Computed values

DFT-r2SCAN run on non-crystalline Zr62Nb22P10Si6 (remark: a learned potential made the glass; this method failed its lab check) finished: total thermal conductivity κ_tot at T = 300 K = 5.02 W/mK, thermal conductivity due to electrons at 300 K = 4.45 W/mK, lattice component of the thermal conductivity at 300 K = 0.57 W/mK